Calculated properties

Task: estimate the HSE06 result for Rb3ScAl2Sb3H3 (space group R3).
Answer: conventional cell volume (hexagonal axes) 1029 Å³, number of atoms in the cell 36 and volume per atom 28.58 Å³

Q: What does r2SCAN+U+rVV10 give for Li7W5O16 (space group P1)?
A: The cell volume V (Z = 1) is 288.1 Å³ and the volume per atom is 10.29 Å³.

Task: estimate the WC result for Cu2NiAl (space group F-43m).
Answer: volume of the unit cell 187.4 Å³, number of formula units Z 4 and volume per atom 11.71 Å³

Q: What does EAM (force field) give for Ni4Au (space group Immm)?
A: The unit cell volume (Z = 2) is 121.6 Å³.

Q: What does PBE+D3(BJ) give for WReS2Te2 (space group P-6m2)?
A: The cell volume V is 124.9 Å³ and the number of atoms in the cell is 6.

Q: What does r2SCAN give for YZrZn6 (space group P-6m2)?
A: The unit cell volume is 136.3 Å³, the number of formula units Z is 1 and the volume per atom is 17.04 Å³.

Task: estimate the PET-OMAD-S+D3(BJ) (machine-learned potential) result for Y2ScGaN4 (space group Cm).
Answer: unit cell volume 195.3 Å³ and number of formula units Z 2

Task: estimate the PBEsol result for Ge5S2Se2Te (space group R3m) (remark: doubtful: it relaxed to a cell whose proportions differ from the given one's by over 8%).
Answer: unit cell volume (hexagonal axes) 649.1 Å³, number of formula units Z 3 and volume per atom 21.64 Å³

Task: estimate the PET-OMATPES (a learned potential that was trained on r2SCAN), at its own relaxed structure and not DFT's result for beta-sodium disulfide (space group P6_3/mmc).
Answer: volume of the unit cell 174.9 Å³ and number of formula units Z 2

Q: What does PBE give for Hf2Ta3MoC6 (space group Cm)?
A: The conventional cell volume is 275.6 Å³ and the number of atoms in the cell is 24.

Q: What does MS2 give for triclinic copper tungstate?
A: The volume of the unit cell is 134.3 Å³ and the number of atoms in the cell is 12.

Task: estimate the SevenNet-0 (machine-learned potential) result for Ag8Sn3 (space group C2/m).
Answer: cell volume V 435.6 Å³ and number of atoms in the cell 22

Q: What does r2SCAN give for MnCoGe2 (space group P6/mmm)?
A: The unit cell volume is 171.5 Å³ and the number of formula units Z is 3.

Q: What does HSE06 give for Mg3CdO4 (space group Pmmm)?
A: The volume of the unit cell is 82.97 Å³ and the number of atoms in the cell is 8.

Q: What does HSE06 give for Mg3Y2Sc (space group P4/mmm)?
A: The unit cell volume (Z = 1) is 157.7 Å³ and the volume per atom is 26.28 Å³.

Task: estimate the r2SCAN result for Pb3UO6 (space group Pnma).
Answer: cell volume V (Z = 8) 1410 Å³